HSE run on LaAl (Cmcm) finished: cell volume = 424.8 Å³, number of atoms in the cell = 16
MACE-MPA-0 (machine-learned potential) run on orthorhombic CaCdAsI (Pmm2, #25) finished: cell volume (4 atoms) = 153.8 Å³, volume per atom = 38.44 Å³
SevenNet-l3i5 (machine-learned potential) run on monoclinic TiSi₂O₆ (C2, #5) finished: cell volume (18 atoms) = 278.6 Å³
BLYP run on bcc Fe (Im-3m) finished: cell volume = 24.04 Å³, number of atoms in the cell = 2
DFT-LDA run on zinc-blende ZnSe (F-43m) finished: cell volume = 174.6 Å³, number of formula units Z = 4, volume per atom = 21.82 Å³
GGA-PBE run on Cs2CaAuBi (P4/nmm) finished: cell volume (10 atoms) = 501.3 Å³, volume per atom = 50.13 Å³
OFR2 run on tetragonal Pt₅Ni (P4/mmm, #123) finished: cell volume (6 atoms) = 86.30 Å³, volume per atom = 14.38 Å³
r²SCAN run on monoclinic Ta₁₀CoIr (C2/m, #12) finished: cell volume = 409.5 Å³, number of atoms in the cell = 24
rev-vdW-DF2 run on trigonal Ga₅BAs₆ (P3m1, #156) finished: cell volume (12 atoms) = 261.0 Å³
r²SCAN run on trigonal GaSiSb (P3̄m1, #164) finished: cell volume = 154.5 Å³, number of atoms in the cell = 6, volume per atom = 25.75 Å³
r²SCAN run on orthorhombic CrMn₇BeAl₃B₈ (Pmm2, #25) finished: cell volume = 185.2 Å³, number of formula units Z = 1, volume per atom = 9.260 Å³
GGA-PBEsol run on CdZn3S4 (Pm) finished: cell volume = 163.9 Å³, number of atoms in the cell = 8
GGA-PBEsol run on wurtzite cadmium monoxide (P6₃mc, #186) finished: cell volume = 65.18 Å³, number of formula units Z = 2
r²SCAN run on trigonal KBi₂Te₃ (P3̄m1, #164) finished: cell volume (6 atoms) = 219.8 Å³
r²SCAN run on monoclinic Ba₂NiB₂O₆ (C2/m, #12) finished: cell volume = 271.2 Å³, number of formula units Z = 2
r²SCAN run on orthorhombic Ti₂ZnGe₃ (Amm2, #38) finished: cell volume (12 atoms) = 188.1 Å³, volume per atom = 15.68 Å³